Calculations on rhombohedral LaNiCu₂ [R3m, #160] with BLYP yield a unit cell volume (hexagonal axes, 12 atoms) of 232.9 Å³. Calculations on tetragonal KTeO₃ [I4, #79] with r²SCAN yield a unit cell volume (Z = 4) of 314.8 Å³ and a volume per atom of 15.74 Å³. Calculations on FePS [P21/c] with r²SCAN yield a unit cell volume of 156.1 Å³ and a number of formula units Z of 4. Calculations on cubic Ba₄W₃S₇ [Fm-3m, #225] with r²SCAN yield a unit cell volume (112 atoms) of 2953 Å³. With r²SCAN, we obtain for TlBiF6 [P-6m2] a unit cell volume of 98.32 Å³, a number of atoms in the cell of 8 and a volume per atom of 12.29 Å³. Calculations on cubic Laves phase ZrNi₂ with PW91 yield a unit cell volume of 337.6 Å³ and a number of formula units Z of 8. With r²SCAN, we obtain for monoclinic U₂Pt₃Al [C2/m, #12] a unit cell volume (Z = 2) of 238.1 Å³ and a volume per atom of 19.84 Å³. With PBEsol, we obtain for YFe2Sn2 [I4/mmm] a unit cell volume of 195.4 Å³, a number of formula units Z of 2 and a volume per atom of 19.54 Å³. With HISS, we obtain for cubic TaNi [Pm-3m, #221] a unit cell volume of 28.22 Å³, a number of atoms in the cell of 2 and a volume per atom of 14.11 Å³. With SevenNet-l3i5 (machine-learned potential), we obtain for monoclinic PbCl₂ (lead chloride) [P2₁/m, #11] a unit cell volume (Z = 2) of 184.9 Å³. With Stillinger-Weber (force field), we obtain for Cd3Hg2S4Te [Imm2] a unit cell volume of 530.2 Å³ and a number of formula units Z of 2. With PBEsol, we obtain for orthorhombic PdNi₂AgIn₂ [Cmmm, #65] a unit cell volume of 209.5 Å³ and a number of atoms in the cell of 12.